compound	symmetry	method	calculated layer band gap [eV]
Ta2PtSe2S4	#12	r²SCAN+rVV10	0.00
yttrium indium selenide (YInSe3)	#156	r²SCAN+rVV10	0.76
Ba2Ni3 intermetallic	#164	r²SCAN+rVV10	0.00
YPSe3S	P-1	HSE06 hybrid DFT	2.66
RbB5O6(OH)4·2H2O	#41	HSE06 hybrid DFT	6.76